DFT (PBEsol) run on Y3InCu4O8 in R-3m, rhombohedral finished: unit cell volume (hexagonal axes) = 709.4 Å³, number of formula units Z = 3, volume per atom = 14.78 Å³
DFT (PBEsol) run on MgSc4Ag in P4/mmm, tetragonal finished: volume of the unit cell (6 atoms) = 133.0 Å³
SevenNet-l3i5 (machine-learned potential) run on Zr3CrAl3Si2 in P-62m, hexagonal finished: volume of the conventional unit cell (Z = 1) = 152.7 Å³
hybrid DFT (HSE06) run on SnGe7 in I-42m finished: unit cell volume = 389.5 Å³, number of atoms in the cell = 16
Stillinger-Weber (force field) run on Zn6SeTe5 in P3m1, trigonal finished: volume of the conventional unit cell = 328.6 Å³, number of atoms in the cell = 12
DFT (r2SCAN) run on Cu3Mo2O9 in Pnma, orthorhombic finished: unit cell volume = 776.2 Å³, number of formula units Z = 4
r2SCAN+rVV10 run on ErAgTe2 in P-421m, tetragonal finished: cell volume = 228.4 Å³, number of atoms in the cell = 8
PET-MAD-S 1.6 (machine-learned potential) run on Hg4S3Te in P3m1, trigonal finished: unit cell volume = 226.5 Å³, number of formula units Z = 1, volume per atom = 28.31 Å³